Calculated properties

When Bi₂Pd₃O₈ [C2/m] is calculated with r2SCAN, the incompressibility is 135 GPa. We ran r2SCAN+rVV10 on C₂₂H₂₂Cl₂S₂ [P-1] and found that its incompressibility is 13 GPa. When YRhZn [P-62m] is calculated with PBEsol, the incompressibility is 112 GPa. When Ti₁₀C₉N [P4/m] is calculated with r2SCAN, the incompressibility is 268 GPa. We ran r2SCAN on MgTi5Co6 [Immm] and found that its incompressibility is 150 GPa.